{"formula": "TiCrRu4Ir2", "sg": "#65", "xc": "r²SCAN", "ρ_calc [g/cm³]": 13.48, "mean nearest-neighbour distance [Å]": 2.640, "unit cell dimension a [Å]": 7.594, "cell length b [Å]": 7.645, "unit cell dimension c [Å]": 3.770, "average distance from Ir to its 12 nearest neighbors [Å]": 2.685}
{"formula": "amorphous Nb18.5Zr11.8O69.7", "xc": "r2SCAN+rVV10", "remark": "a learned potential made the glass", "volumetric mass density [g/cm³]": 4.832, "Young's modulus [GPa]": 92.450, "mean cationic coordination number ⟨CN⟩": 5.983, "mean nearest-neighbour bond distance [Å]": 2.039, "formation energy E_f [eV per atom]": -3.136}
{"formula": "Zr2Ru3OsSi2", "sg": "Pn-3m", "xc": "r²SCAN", "ρ_calc [g/cm³]": 10.26, "signed distance to the hull of all other phases (positive above) [meV/atom]": 64, "cohesive energy (E_coh) [eV per atom]": 6.67}
{"formula": "Ti5Zn2Al", "sg": "#123", "xc": "r²SCAN", "ρ_calc [g/cm³]": 5.11, "signed distance to the hull of all other phases (positive above) [meV/atom]": 31, "cohesive energy (E_coh) [eV per atom]": 3.99, "DOS at E_F [per eV per atom]": 0.55}